First-principles data

Task: estimate the r²SCAN result for monoclinic AgCuNiO₄ (P2/m).
Answer: volume 12.3 Å³ per atom

Task: estimate the r²SCAN+rVV10 result for monoclinic C₁₂H₁₀N₂O (Pc).
Answer: m_e* along b 2.4 m0, electron effective mass perpendicular to the ab plane 2.8 m0 and effective mass of electrons along the crystallographic a axis 7.7 m0

Task: estimate the HSE result for a H interstitial in orthorhombic InAlN₂ (Pna2₁).
Answer: trap level E_t − E_v (+/0) 2.75 eV and donor ionization energy (+/0) 0.03 eV

Q: What does r²SCAN+rVV10 give for Ag2InAlTe4 (I-4) (at 300 K)?
A: The phonon frequency below which 50% of the heat is carried for a grain size of 100 nm is 27 1/cm and the phonon frequency below which 90% of the heat is carried for a grain size of 100 nm is 75 1/cm.

Q: What does SevenNet-0 (machine-learned potential) give for a Mo atom occupying a Mn lattice site (8-fold site) in trigonal MnFe₅Ge₃ (P3̄1m) (site fraction 1/4)?
A: The energy of substitution is -0.13 eV.

Q: What does r²SCAN with spin–orbit coupling give for BaPd (Cmcm) (remark: The undoped crystal's own electrons and holes change the coefficient by 10 μV/K or more up to 10²⁰ per cm³ at 300 K, up to 10²¹ at 600 K and up to 10²¹ at 900 K, and the second set's often at heavier doping and lower temperature too. Those values hang on the overlap, and on giving electrons and holes the same relaxation time)?
A: The intrinsic Seebeck coefficient along the a axis at 300 K is 5 uV/K, the intrinsic Seebeck coefficient along the a axis at 600 K is -8 uV/K, the intrinsic Seebeck coefficient along the a axis at 900 K is -18 uV/K, the Seebeck coefficient S_b of the undoped material at 300 K is -11 uV/K, the Seebeck coefficient S_b of the undoped material at 600 K is -33 uV/K and the Seebeck coefficient S_b of the undoped material at 900 K is -52 uV/K.

Task: estimate the r²SCAN result for NbCoNi2 (Amm2).
Answer: elastic tensor component C11 382 GPa, elastic tensor component C12 130 GPa, elastic tensor component C13 109 GPa, elastic tensor component C22 369 GPa, elastic tensor component C23 155 GPa and elastic tensor component C33 353 GPa

Task: estimate the r²SCAN result for tetragonal La₁₂InSn₃ (P4/mmm).
Answer: D(E) averaged from about 0.4 eV below to about 0.4 eV above E_F 1.165 states/eV per atom

Task: estimate the r²SCAN result for hexagonal Sc₃Co₂ZnIn₃ (P6̄).
Answer: μ_0M 0.055 T and spin polarization ratio at the Fermi level -20 %

Q: What does r²SCAN give for Nb6RhAl (Pm-3)?
A: The average QTAIM atomic volume of Nb is 16.8 Å3, the average QTAIM atomic volume of Rh is 21.3 Å3 and the average QTAIM atomic volume of Al is 15.2 Å3.

Q: What does PET-OMat-S (machine-learned potential) give for tetragonal Pb₅C₄Ge (I4̄m2) ((001)-plane biaxial strain: +0.5%)?
A: The lowest optical phonon frequency at Γ (imaginary shown as negative) is 35.95 1/cm.

Q: What does r²SCAN+U give for monoclinic CuNi(SO₄)₂ (P2₁/c)?
A: The volume is 11.3 Å³ per atom.